Computed values

## BaTi2O5 (Pnma), C on O's site, site 4c at 0.33 0.25 0.07
HSE06 results
remark: further charges may be stable
(4+/3+) CTL above the VBM: 2.33 eV
(4+/3+) CTL below the CBM: 2.21 eV
(3+/2+) CTL above the VBM: 2.57 eV
(3+/2+) CTL below the CBM: 1.97 eV
(2+/−) CTL above the VBM: 3.20 eV
(2+/−) CTL below the CBM: 1.33 eV

## hexagonal Hf5AgSn3 (P6_3/mcm, #193)
r²SCAN results
compression modulus: 124 GPa

## rhombohedral BaCo(SeO4)2 (R-3, #148)
r2SCAN+U and HSE06 results
maximum polar-mode LO frequency ωLO: 902 cm⁻¹

## AgCuIn2Te2Se2 (C2), electrons
HSE06 + SOC results
Seebeck coefficient (1e+18 cm⁻³ doping, 600 K): -274 μV K⁻¹
Seebeck coefficient (1e+19 cm⁻³ doping, 600 K): -115 μV K⁻¹